Crystal, Symmetry, Case, Theory, Index of refraction of the film at 193 nm, 193 nm k value of the film
ReB3, P-6m2, "gap: HSE06, wavelength: 193, period: 100, width: 30, height: 150", "PBEsol, with independent particles", 2.32, 1.65